DFT results

With r2SCAN meta-GGA, we obtain for NaBe2BO3F2 (C2) a maximum clamped-ion Pockels coefficient of 0.47 pm/V.
With r2SCAN meta-GGA, we obtain for La3PdGa5O14 (P321) a maximum clamped-ion Pockels coefficient of 0.85 pm/V.
With r2SCAN meta-GGA, we obtain for Cu2Ba2TeSF2 (P4mm) a maximum clamped-ion Pockels coefficient of 0.70 pm/V.